DFT results

According to band alignment (HSE06, as a correction to r2SCAN), a (010)-oriented surface of Al1 Ga1 O6 Tb2 in #14 (against: GaN) (remark: 4f levels left out) has a conduction-band discontinuity ΔEC with respect to GaN (HSE06 hybrid functional) of 2.29 eV, a valence-band discontinuity ΔEv seen by holes from GaN (HSE06 hybrid functional) of 1.37 eV and a lower of the electron and hole barriers from GaN (HSE06, most stable facet) of 1.37 eV.